Calculated properties

According to MACE-MPA-0 (machine-learned potential), zinc(II) selenide (R3m) has a conventional cell volume (hexagonal axes, Z = 12) of 570.6 Å³.
At the r²SCAN level, HfPt₄Zn₃ (Pmma) shows a unit-cell volume (16 atoms) of 242.7 Å³.
At the AM05 level, Al (Fm-3m) shows a unit cell volume (4 atoms) of 64.32 Å³.
At the r²SCAN level, antifluorite dipotassium oxide shows a unit cell volume (Z = 4) of 257.7 Å³ and a volume per atom of 21.48 Å³.
According to r²SCAN, ScNbO4 (P21212) has a unit cell volume (12 atoms) of 140.2 Å³.
According to PBE, LiMgGaF₆ (P3̄1c) has a cell volume (18 atoms) of 194.9 Å³.
According to PBEsol, LaYGa₂ (Amm2) has a volume of the unit cell of 200.5 Å³, a number of formula units Z of 2 and a volume per atom of 25.06 Å³.
At the r2SCAN+rVV10 level, Y2GeCl8 (C2/m) shows a unit cell volume (22 atoms) of 546.9 Å³.
According to PBEsol, IrRh₃ (P6̄m2) has a conventional cell volume of 54.77 Å³ and a number of formula units Z of 1.
According to PBEsol, Ba₂ZrTiO₆ (Fm3̄m) has a unit cell volume (40 atoms) of 542.1 Å³.
According to PBEsol, AgAu₅In₄Sb₄ (P1̄) has a conventional cell volume (Z = 1) of 328.5 Å³.
At the PBEsol level, Cs₂MgZnP₂ (P4̄m2) shows a unit cell volume of 161.8 Å³, a number of formula units Z of 1 and a volume per atom of 26.97 Å³.
According to vdW-DF2, Sr₅CaSn₂O₂ (I4/mmm) has a unit cell volume (20 atoms) of 561.4 Å³ and a volume per atom of 28.07 Å³.
According to r²SCAN, Ga₇P₅Sb₂ (R3m) has a conventional cell volume (hexagonal axes) of 946.5 Å³ and a number of atoms in the cell of 42.
According to PBEsol, ZnCd₇SeTe₇ (Pmm2) has a volume of the unit cell (16 atoms) of 521.3 Å³ and a volume per atom of 32.58 Å³.
At the LDA level, Bi₂AlS₄I (C2/m) shows a cell volume V (Z = 2) of 389.2 Å³ and a volume per atom of 24.32 Å³.
At the HSE06 level, CsLiSnBr₂Cl₄ (C2) shows a conventional cell volume of 621.5 Å³ and a number of formula units Z of 2.
According to PBE, Li2CaI4 (P-42m) has a volume of the conventional unit cell (7 atoms) of 291.5 Å³.
According to r2SCAN+rVV10, Y4OsBr4 (C2/c) has a cell volume V of 1019 Å³ and a number of formula units Z of 4.
According to SevenNet-l3i5 (machine-learned potential), thallium niobate (Pbcm) has a volume of the unit cell of 390.5 Å³ and a number of atoms in the cell of 20.
At the r²SCAN level, gamma′-Cu₃Al shows a volume of the conventional unit cell of 96.32 Å³ and a number of atoms in the cell of 8.
According to PBE, B1 titanium monocarbide has a conventional cell volume (8 atoms) of 81.51 Å³ and a volume per atom of 10.19 Å³.
According to r2SCAN+D3(BJ), kesterite-type CZTSe has a unit cell volume of 363.2 Å³, a number of atoms in the cell of 16 and a volume per atom of 22.70 Å³.
At the r²SCAN level, CaRhO₆Br (P312) shows a cell volume V (Z = 1) of 111.5 Å³.